Computed values

With r2SCAN+rVV10, we obtain for AuAsTe [Cm, No. 8] (remark: metallic, and in good metals electrons carry most of the heat) a K/G of 3.04, a v_l of 2.54 km s⁻¹, a shear wave velocity of 1.21 km s⁻¹, an average speed of sound of 1.37 km s⁻¹, a Θ_D of 140 K and a minimum lattice contribution to the thermal conductivity of 0.33 W/m-K. With r2SCAN and r2SCAN+rVV10, we obtain for Ba2YGaS5 [Cmc21, No. 36] (remark: signs depend on the cell's orientation) an ionic Pockels coefficient r23 of -1.06 pm/V, an ionic Pockels coefficient r42 of -0.71 pm/V, an ionic Pockels coefficient r33 of -0.85 pm/V, an ionic Pockels coefficient r13 of 0.04 pm/V and an ionic Pockels coefficient r51 of -0.30 pm/V. Calculations on MgRhF6 [R-3, No. 148] with r²SCAN yield an electron band mass of 7.80 mₑ. Calculations on Ni6AlSi [P4/mmm] with r²SCAN yield a K_0 of 218 GPa. Calculations on C30H34O8 [C2, No. 5] with r²SCAN yield a band gap E_g neglecting spin-orbit coupling (r2SCAN) of 4.57 eV. Calculations on La5Mg3 [P4/mmm, No. 123] with r²SCAN yield a mean Bader basin volume V_Bader of La of 35.1 Å3 and a mean Bader basin volume V_Bader of Mg of 30.5 Å3. With HSE, we obtain for ZnBr3 [C2, No. 5] (same cell size and shape as CdBr3) (remark: doubtful: it relaxed to a cell whose proportions differ from the given one's by over 8%) a computed VBM–CBM gap of 3.6 eV. Calculations on SrAs3 [C2/m] with r2SCAN+rVV10 yield a 1D u_rms(Sr) at 298 K of 0.108 Å and a 1D u_rms(As) at 298 K of 0.101 Å.